DFT results

Task: estimate the r2SCAN+rVV10 result for cubic TaIr3(110)/tetragonal ZnSiAs2(110).
Answer: shortest interfacial contact distance 2.39 Å and interface dipole (ID) -0.334 eV

Q: What does r2SCAN+rVV10 give for CsCl-type HoRh(110)/yellow TlI(010)?
A: The shortest interfacial contact distance is 2.79 Å and the interface dipole (ID) is 0.15 eV.

Q: What does r2SCAN+rVV10 give for Fe2P-type Pd2Si(10-10)/thortveitite-type In2Si2O7(010)?
A: The shortest interfacial contact distance is 1.65 Å and the interface dipole (ID) is 0.124 eV.

Task: estimate the r2SCAN+rVV10 result for P-6m2 WN(0001) on P-3m1 Mg3Nb6O11(11-20).
Answer: shortest interfacial contact distance 2.10 Å and interface dipole (ID) 3.68 eV

Q: What does r2SCAN+rVV10 give for cubic YPt3(110)/tetragonal AlGaAs2(100) [zincblende (110)]?
A: The shortest interfacial contact distance is 2.35 Å and the interface dipole (ID) is 0.43 eV.

Task: estimate the r2SCAN+rVV10 result for F-43m CuBr(100) on F-43m GaP(100), fit 2.
Answer: shortest interfacial contact distance 2.16 Å

Q: What does r2SCAN+rVV10 give for orthorhombic perovskite BaTiO3(100)/orthorhombic SrBi2Ta2O9(100)?
A: The shortest interfacial contact distance is 1.98 Å.

Q: What does r2SCAN+rVV10 give for orthorhombic Zr3AlN(001)/hexagonal CaP(10-10)?
A: The shortest interfacial contact distance is 2.40 Å and the interface dipole (ID) is 1.45 eV.

Q: What does r2SCAN+rVV10 give for R-3m PtCoO2(0001) on Pnma GdGaO3(001)?
A: The shortest interfacial contact distance is 1.98 Å and the interface dipole (ID) is 0.04 eV.

Q: What does r2SCAN+rVV10 give for sulvanite-type Cu3TaTe4(100)/emplectite BiCuS2(001)?
A: The shortest interfacial contact distance is 2.40 Å.

Q: What does r2SCAN+rVV10 give for Pm-3m NiAl(110) on Pca21 ZrO2(110)?
A: The shortest interfacial contact distance is 1.81 Å and the interface dipole (ID) is 1.70 eV.

Task: estimate the r2SCAN+rVV10 result for C49 ZrSi2(021)/cubic CsAu(110).
Answer: shortest interfacial contact distance 2.39 Å and interface dipole (ID) 2.65 eV

Task: estimate the r2SCAN+rVV10 result for tetragonal Si3Ge(110) [diamond structure (100)]/trigonal CaMg2Sb2(0001).
Answer: shortest interfacial contact distance 2.52 Å and interface dipole (ID) 1.17 eV

Q: What does r2SCAN+rVV10 give for R-3m MoB2(10-14) on F-43m ZnSe(110)?
A: The shortest interfacial contact distance is 2.07 Å and the interface dipole (ID) is 0.385 eV.

Task: estimate the r2SCAN+rVV10 result for tetragonal TiAl(001)/trigonal CaCd2As2(10-11).
Answer: shortest interfacial contact distance 2.54 Å and interface dipole (ID) 1.23 eV

Q: What does r2SCAN+rVV10 give for CsCl-type PrMg(110)/orthorhombic SrZrO3(010)?
A: The shortest interfacial contact distance is 2.43 Å and the interface dipole (ID) is 1.05 eV.

Q: What does r2SCAN+rVV10 give for tetragonal TaAs(103)/rhombohedral CdCN2(01-12), lattice match 2?
A: The shortest interfacial contact distance is 2.12 Å and the interface dipole (ID) is 0.568 eV.

Task: estimate the r2SCAN+rVV10 result for P6422 TaSi2(10-10) on I41/amd CaCrO4(100).
Answer: shortest interfacial contact distance 1.68 Å and interface dipole (ID) -1.48 eV

Q: What does r2SCAN+rVV10 give for Cmcm TiSi2(010) on P-3m1 SrMg2N2(10-11)?
A: The shortest interfacial contact distance is 1.82 Å and the interface dipole (ID) is 2.62 eV.

Task: estimate the r2SCAN+rVV10 result for Fm-3m Co(110) on F-43m SiC(110).
Answer: shortest interfacial contact distance 1.99 Å and interface dipole (ID) -0.71 eV

Task: estimate the r2SCAN+rVV10 result for trigonal CaZn2As2(0001)/cubic C(110).
Answer: shortest interfacial contact distance 2.06 Å

Task: estimate the r2SCAN+rVV10 result for P63/mmc NiSb(10-11) on P-4m2 AlGaAs2(001) [zincblende (100)].
Answer: shortest interfacial contact distance 2.31 Å and interface dipole (ID) 0.15 eV

Q: What does r2SCAN+rVV10 give for cubic Cu3NbSe4(110)/tetragonal AlGaAs2(112) [zincblende (110)]?
A: The shortest interfacial contact distance is 2.31 Å.

Q: What does r2SCAN+rVV10 give for Fd-3m NdMg2(110) on Ia-3 Dy2O3(110)?
A: The shortest interfacial contact distance is 2.00 Å and the interface dipole (ID) is 1.83 eV.